{"compound": "Cu", "space_group": "Fm-3m", "method": "EAM (force field)", "volume of the unit cell [Å³]": 48.17, "number of atoms in the cell": 4, "volume per atom [Å³]": 12.04}